GGA-PBE gives VB (space group Fm$\bar{3}$m) a unit cell volume (8 atoms) of 78.58 Å³.
HSE predicts that Au$_2$CdGeS$_3$Se (space group Cm) has a unit cell volume (16 atoms) of 386.7 Å³.
r²SCAN predicts that PbPtF6 (space group R-3m) has a unit cell volume (hexagonal axes, Z = 3) of 326.5 Å³ and a volume per atom of 13.61 Å³.
r²SCAN predicts that SrPd$_2$Ga (space group R$\bar{3}$m) has a unit cell volume (hexagonal axes) of 263.7 Å³, a number of formula units Z of 3 and a volume per atom of 21.98 Å³.